* hafnium zirconate (Pc), C-for-O substitution complexed with an Al-for-Hf substitution (C_O–Al_Hf), ordered arrangement of the alloy atoms: HSE (remark: the host may rearrange around Al_Hf–C_O(+5); Al_Hf–C_O(+5) may not be converged) total magnetic moment in charge state +5 0 μ_B